According to r²SCAN, Zr₆Cs₄SbTe₁₁ (Pm) has a unit cell volume of 823.5 Å³ and a number of formula units Z of 1.
According to r²SCAN+D4, chalcopyrite CuTlSe₂ has a unit cell volume (Z = 4) of 405.8 Å³.
According to GAM, TiCd₂Li₂ (P4/m) (remark: doubtful) has a unit cell volume of 193.2 Å³ and a number of atoms in the cell of 10.
According to SOGGA11, strontium indate (Fd3̄m) has a unit cell volume of 887.9 Å³ and a number of atoms in the cell of 56.
According to revPBE, ZrGeN2 (R-3m) has a unit cell volume (hexagonal axes, Z = 3) of 160.9 Å³.
According to HSE, Sr₆Si₂O₉Te (Fm3̄m) has a unit cell volume (Z = 4) of 1326 Å³.
According to GGA-PBE, FeNbB (P6̄2m) has a unit cell volume of 98.93 Å³ and a number of atoms in the cell of 9.
At the r²SCAN level, AlGa₅Zn₆ (C2/m) shows a unit cell volume (24 atoms) of 383.8 Å³.
At the GGA-PBEsol level, La8Se11S (Pm) shows a unit cell volume (20 atoms) of 536.7 Å³.
At the GGA-PBEsol level, SnGe₆C (P3m1) shows a unit cell volume (Z = 1) of 168.9 Å³ and a volume per atom of 21.11 Å³.
At the rVV10 level, δ-hafnium nitride shows a unit cell volume (Z = 4) of 96.08 Å³.
At the PET-MAD-S 1.6 (machine-learned potential) level, TaW2Re4 (I4mm) shows a unit cell volume of 216.2 Å³, a number of formula units Z of 2 and a volume per atom of 15.44 Å³.
According to DFT-LDA, CdSnSe2 (P4/nmm) has a unit cell volume of 201.0 Å³ and a number of formula units Z of 2.
At the DFT-LDA level, AgCu₃ (Cmmm) shows a unit cell volume (Z = 2) of 98.84 Å³.
At the GGA-PBEsol level, MgIr2CoC (P4/mmm) shows a unit cell volume (5 atoms) of 61.51 Å³.
At the GFN1-xTB (tight binding) level, Ti2CN (Cm) shows a unit cell volume of 228.7 Å³ and a number of formula units Z of 6.